DFT results

Formula	Symmetry	Method	Imaginary part of the dielectric constant due to interband transitions at 3 eV	Imaginary part of the dielectric constant due to interband transitions at 5 eV
VMo₂ intermetallic	C2/m, No. 12	DFT (r2SCAN)	22	16
Ba₂Ag₃In₂ intermetallic	Cmcm, No. 63	DFT (r2SCAN)	11	3.3